First-principles data

Task: estimate the r2SCAN with HSE06 band edges result for In on As's site in Li4InAsO6 (C2) (in the growth that favours it most).
Answer: formation energy in the 0 charge state with the Fermi level at the valence band maximum 2.71 eV, formation energy in the -1 charge state with the Fermi level at the valence band maximum 3.02 eV and formation energy in the -2 charge state with the Fermi level at the valence band maximum 4.62 eV

Task: estimate the r2SCAN with HSE06 band edges result for a boron-on-germanium antisite (B$_{Ge}$) in Sr$_{3}$Ge$_{2}$B$_{6}$O$_{16}$ (P$\bar{1}$) (in the growth that favours it most) (remark: further charges may be stable).
Answer: formation energy in the +1 charge state with the Fermi level at the valence band maximum 1.52 eV and formation energy in the -1 charge state with the Fermi level at the valence band maximum 3.24 eV

Q: What does r2SCAN with HSE06 band edges give for N on O's site in Ge(SO3)2 (P21/c) (site 4e at 0.28 0.17 0.97, in the growth that favours it most)?
A: The formation energy in the +1 charge state with the Fermi level at the valence band maximum is 1.91 eV, the formation energy in the 0 charge state with the Fermi level at the valence band maximum is 2.98 eV and the formation energy in the -1 charge state with the Fermi level at the valence band maximum is 5.99 eV.

Q: What does r2SCAN with HSE06 band edges give for a zinc dopant on a silicon site (Zn$_{Si}$) in sinoite (Si$_{2}$ON$_{2}$) (in the growth that favours it most)?
A: The formation energy in the -1 charge state with the Fermi level at the valence band maximum is 6.97 eV and the formation energy in the -2 charge state with the Fermi level at the valence band maximum is 9.55 eV.

Task: estimate the r2SCAN with HSE06 band edges result for As on Sb's site in Zn2Si2SbAs3 (C2) (in the growth that favours it most) (remark: Its formation energy is below zero at every Fermi level, so either the crystal takes up this defect in bulk, or a competing phase that would limit it isn't listed).
Answer: formation energy in the 0 charge state with the Fermi level at the valence band maximum -0.22 eV

Task: estimate the r2SCAN with HSE06 band edges result for a magnesium dopant on an indium site (Mg$_{In}$) in Cu$_{2}$InAlS$_{4}$ (I$\bar{4}$2m) (in the growth that favours it most).
Answer: formation energy in the 0 charge state with the Fermi level at the valence band maximum 0.81 eV and formation energy in the -1 charge state with the Fermi level at the valence band maximum 0.95 eV

Task: estimate the r2SCAN with HSE06 band edges result for a chlorine dopant on a fluorine site (Cl$_{F}$) in LiAuF$_{4}$ (C2/c) (site 8f at 0.13 0.34 0.18, in the growth that favours it most).
Answer: formation energy in the 0 charge state with the Fermi level at the valence band maximum 0.97 eV

Task: estimate the r2SCAN with HSE06 band edges result for a copper-on-silicon antisite (Cu$_{Si}$) in Y$_{3}$CuSiS$_{7}$ (P6$_{3}$) (in the growth that favours it most).
Answer: formation energy in the 0 charge state with the Fermi level at the valence band maximum 2.00 eV, formation energy in the -2 charge state with the Fermi level at the valence band maximum 3.80 eV and formation energy in the -3 charge state with the Fermi level at the valence band maximum 5.44 eV